Simulation summary

r2SCAN meta-GGA predicts that tetragonal ZrS (001) in P4/nmm has a surface energy γ of 0.3 J m-2.
r2SCAN meta-GGA predicts that rhombohedral LuCuO2 (01-15) in R-3m (top layer a half layer of LuO2, then Cu) has a surface energy γ of 1.2 J m-2.
r2SCAN meta-GGA gives orthorhombic Sm3Cu4Sn4 (001) in Immm a surface energy γ of 1.3 J m-2.
r2SCAN meta-GGA predicts that rock-salt YP (110) in Fm-3m (top layer a half layer of YP, then YP) has a surface energy γ of 1.3 J m-2.
r2SCAN meta-GGA predicts that the (10-11) surface of Cu3Ta4O12 in R3c (remark: perhaps lowered by a distortion) has a surface energy γ of 1.0 J m-2.
r²SCAN+rVV10 predicts that the (131) surface of N2S3O in Cc has a surface energy γ of 0.2 J m-2.
r2SCAN meta-GGA predicts that hexagonal EuZnSi (10-10) in P63/mmc (top layer a half layer of Eu, then ZnSi) has a surface energy γ of 1.4 J m-2.
r²SCAN+rVV10 predicts that rhombohedral Rb3SbTe3Se (12-32) in R3m has a surface energy γ of 0.3 J m-2.
r2SCAN meta-GGA predicts that tetragonal Ti4TaN5 (001) in I4/m has a surface energy γ of 1.5 J m-2.
DFT (PBEsol) predicts that trigonal Mg3Co2Ru (11-22) in P-3m1 has a surface energy γ of 1.0 J m-2.
r2SCAN meta-GGA gives the (001) surface of Nb10ZnAl4 in P2/m a surface energy γ of 2.4 J m-2.
r²SCAN+SOC gives trigonal LaAuZnAs2 (11-20) in P3m1 (8.6 Å film) (remark: doubtful: it includes the strain energy of another functional's geometry) a surface energy γ of 0.7 J m-2.
r2SCAN meta-GGA gives the (001) surface of AcHg6 in P4/mmm a surface energy γ of 0.4 J m-2.
r2SCAN meta-GGA predicts that the (001) surface of Sr2RhO4 in I41/acd (ending in O over Sr) has a surface energy γ of 0.7 J m-2.
r2SCAN meta-GGA predicts that tetragonal Li2Ag8Pb5Mg5S20 (120) in I-4 has a surface energy γ of 0.4 J m-2.
r2SCAN meta-GGA predicts that rhombohedral Mg2Pd4AlSn (01-15) in R-3m has a surface energy γ of 1.2 J m-2.